Calculated properties

PuNi in Cmcm was studied in DFT (r2SCAN), where its spectral reflectance R(λ) at 450 nm equals 59 %, its spectral reflectance R(λ) at 550 nm equals 57 %, its spectral reflectance R(λ) at 633 nm equals 58 % and its spectral reflectance R(λ) at 650 nm equals 58 %.
Pt<sub>2</sub>ZrAl in P6<sub>3</sub>/mmc was studied in DFT (r2SCAN), where its spectral reflectance R(λ) at 450 nm equals 50 %, its spectral reflectance R(λ) at 550 nm equals 38 %, its spectral reflectance R(λ) at 633 nm equals 37 % and its spectral reflectance R(λ) at 650 nm equals 37 %.
epsilon-tricopper antimonide was studied in DFT (r2SCAN), where its spectral reflectance R(λ) at 450 nm equals 63 %, its spectral reflectance R(λ) at 550 nm equals 65 %, its spectral reflectance R(λ) at 633 nm equals 64 % and its spectral reflectance R(λ) at 650 nm equals 64 %.
Within DFT (r2SCAN), Ca<sub>2</sub>Ag<sub>7</sub>Al<sub>3</sub> in P2/m is found to have a spectral reflectance R(λ) at 450 nm of 49 %, a spectral reflectance R(λ) at 550 nm of 68 %, a spectral reflectance R(λ) at 633 nm of 73 % and a spectral reflectance R(λ) at 650 nm of 74 %.
Within DFT (r2SCAN), Sc<sub>4</sub>ZrPd in P4/mmm is found to have a spectral reflectance R(λ) at 450 nm of 44 %, a spectral reflectance R(λ) at 550 nm of 49 %, a spectral reflectance R(λ) at 633 nm of 56 % and a spectral reflectance R(λ) at 650 nm of 57 %.
Within DFT (r2SCAN), ZrTiNi in Pnma is found to have a spectral reflectance R(λ) at 450 nm of 52 %, a spectral reflectance R(λ) at 550 nm of 51 %, a spectral reflectance R(λ) at 633 nm of 53 % and a spectral reflectance R(λ) at 650 nm of 53 %.
Within DFT (r2SCAN), Sr<sub>2</sub>Mg<sub>4</sub>Zn<sub>3</sub>Ga in P-4m2 is found to have a spectral reflectance R(λ) at 450 nm of 57 %, a spectral reflectance R(λ) at 550 nm of 70 %, a spectral reflectance R(λ) at 633 nm of 77 % and a spectral reflectance R(λ) at 650 nm of 76 %.
Sc<sub>2</sub>ZrAs<sub>2</sub> in P4/mbm was studied in DFT (r2SCAN), where its spectral reflectance R(λ) at 450 nm equals 39 %, its spectral reflectance R(λ) at 550 nm equals 44 %, its spectral reflectance R(λ) at 633 nm equals 45 % and its spectral reflectance R(λ) at 650 nm equals 45 %.